Calculated properties

## orthorhombic Sn3Ti2O10 (Cmm2, #35), 119Sn Mössbauer spectrum
DFT (r2SCAN) results
mean isomer shift against CaSnO3 or SnO2: 0.06 mm/s

## orthorhombic SnGa2Sc6 (Immm, #71), 119Sn Mössbauer spectrum
DFT (r2SCAN) results
mean isomer shift against CaSnO3 or SnO2: 1.71 mm/s